Simulation summary

Li4CuMn3(PO4)4 (space group Pm) | r2SCAN+U | Curie temperature (Tc): 41 K | MFA critical temperature Tc: 84 K | Curie–Weiss θ: -52 K | bandwidth of the spin-wave dispersion: 56 meV | magnon stiffness: 65 meV Å² | exchange stiffness coefficient: 0.35 pJ/m